According to PET-OMAD-S (machine-learned potential), monoclinic Hf5Zr3C2N6 (Pm, #6) has a cell volume of 188.0 Å³, a number of formula units Z of 1 and a volume per atom of 11.75 Å³. According to PBE, trigonal calcium dihydroxide (P-3m1, #164) has a cell volume of 56.80 Å³ and a number of atoms in the cell of 5. According to PET-OMat-S (machine-learned potential), tetragonal Cu2InAlSe4 (I-4, #82) has a cell volume (16 atoms) of 379.5 Å³. According to PBEsol, α-trisilicon tetranitride has a cell volume of 295.0 Å³ and a number of atoms in the cell of 28. At the PBEsol level, tetragonal NbCo3Zn2 (P4/mmm, #123) shows a cell volume of 73.30 Å³, a number of atoms in the cell of 6 and a volume per atom of 12.22 Å³. According to PBEsol, cubic ZrIn3N4 (Pm-3m, #221) has a cell volume (Z = 1) of 101.7 Å³ and a volume per atom of 12.71 Å³. At the PET-MAD-S 1.6 (machine-learned potential) level, monoclinic Ti3Mo5 (C2/m, #12) shows a cell volume of 253.7 Å³ and a number of atoms in the cell of 16. At the r²SCAN+rVV10 level, trigonal Cs2PtHg (P-3m1, #164) shows a cell volume of 157.3 Å³ and a number of formula units Z of 1.